Calculated properties

Calculations on full-Heusler AuBa2Sb with r2SCAN+rVV10 yield a unit-cell volume of 551.0 Å³ and a number of formula units Z of 4.
Calculations on TaBa2S2Se2 [I4/mmm] with GGA-PBEsol yield a unit-cell volume (Z = 2) of 367.4 Å³.
Calculations on NbP [Fm-3m] with GGA-PBE yield a unit-cell volume of 131.0 Å³, a number of atoms in the cell of 8 and a volume per atom of 16.38 Å³.
Calculations on Ga2ZrHf5N2 [Cm] with GGA-PBEsol yield a unit-cell volume (20 atoms) of 322.4 Å³.
With r2SCAN meta-GGA, we obtain for Nb2CSi [Pmc21] a unit-cell volume (Z = 2) of 113.7 Å³.
With PET-OMAD-S (machine-learned potential), we obtain for BiGa2In6 [C2/m] a unit-cell volume of 444.9 Å³ and a number of atoms in the cell of 18.
Calculations on Ge5Si3 [P3m1] with Tersoff (force field) yield a unit-cell volume of 172.8 Å³ and a number of formula units Z of 1.
Calculations on NiPbAg3NaO6 [P312] with r2SCAN+U yield a unit-cell volume (12 atoms) of 163.3 Å³.
With GGA-PBEsol, we obtain for TiTaO4 [R-3m] a unit-cell volume (hexagonal axes) of 176.3 Å³ and a number of atoms in the cell of 18.
Calculations on orthorhombic distrontium silicide [Pnma] with r2SCAN meta-GGA yield a unit-cell volume (12 atoms) of 400.4 Å³.
With r2SCAN+U, we obtain for Pd3NiNa3O8 [C2/m] a unit-cell volume of 346.2 Å³, a number of formula units Z of 2 and a volume per atom of 11.54 Å³.
With r2SCAN-L, we obtain for Y3Ru2Au [P4/mmm] a unit-cell volume of 125.4 Å³ and a number of atoms in the cell of 6.
With PET-OMat-S (machine-learned potential), we obtain for ordered Ta0.5Nb0.5N [P-6m2] a unit-cell volume of 88.22 Å³, a number of atoms in the cell of 8 and a volume per atom of 11.03 Å³.
Calculations on PdAl2 [Fm-3m] with DFT-LDA yield a unit-cell volume of 199.6 Å³, a number of atoms in the cell of 12 and a volume per atom of 16.63 Å³.
Calculations on chalcopyrite magnesium germanium diphosphide with MACE-MPA-0 (machine-learned potential) yield a unit-cell volume (Z = 4) of 357.1 Å³.
Calculations on CsCl2 [C2/m] with PET-OMat-S (machine-learned potential) yield a unit-cell volume (Z = 4) of 509.8 Å³.
Calculations on Ti2CSn MAX phase [P63/mmc] with GGA-PBE yield a unit-cell volume of 120.5 Å³, a number of formula units Z of 2 and a volume per atom of 15.07 Å³.
With r2SCAN meta-GGA, we obtain for Mo3Ti3B4 [Amm2] a unit-cell volume of 225.8 Å³ and a number of formula units Z of 2.
Calculations on SrCu2SiS4 [I-42m] with DFT-LDA yield a unit-cell volume of 297.8 Å³ and a number of atoms in the cell of 16.
With revPBE+D3, we obtain for CsCu2I3 [Cmcm] a unit-cell volume (Z = 4) of 801.8 Å³.
With r2SCAN meta-GGA, we obtain for SnMgGe2Sb4 [Cm] a unit-cell volume of 425.7 Å³ and a number of formula units Z of 2.
With MACE-MPA-0+D3(BJ) (machine-learned potential), we obtain for Cu2SiSe3 [Cc] a unit-cell volume (Z = 4) of 486.3 Å³.
Calculations on Ga4TeSe2S [P3m1] with PBE+D3 yield a unit-cell volume (8 atoms) of 204.9 Å³.
Calculations on AlIn5As4Sb2 [Pm] with SG4 yield a unit-cell volume of 351.3 Å³ and a number of formula units Z of 1.
Calculations on TiTaSi4 [P21/m] with PET-MAD-S 1.6 (machine-learned potential) yield a unit-cell volume of 172.2 Å³ and a number of atoms in the cell of 12.
Calculations on SnZrYC [P-3m1] with r2SCAN+SOC yield a unit-cell volume (8 atoms) of 160.6 Å³.
Calculations on ZnRhLa2C [P4/mmm] with GGA-PBEsol yield a unit-cell volume (Z = 1) of 107.1 Å³.
With r2SCAN meta-GGA, we obtain for MnNbB3 [Cmcm] a unit-cell volume of 179.6 Å³ and a number of atoms in the cell of 20.
Calculations on Bi2SiS5 [P21/c] with r2SCAN+rVV10 yield a unit-cell volume of 849.0 Å³, a number of formula units Z of 4 and a volume per atom of 26.53 Å³.
With r2SCAN meta-GGA, we obtain for Ni3V2Si [R-3m] a unit-cell volume (hexagonal axes) of 211.5 Å³, a number of atoms in the cell of 18 and a volume per atom of 11.75 Å³.
With r2SCAN+D3(BJ)+SOC, we obtain for Nb3Ta5N8 [Amm2] a unit-cell volume of 336.2 Å³ and a number of formula units Z of 2.
Calculations on Cs4Si2AsP3 [Cm] with r2SCAN meta-GGA yield a unit-cell volume of 682.2 Å³ and a number of formula units Z of 2.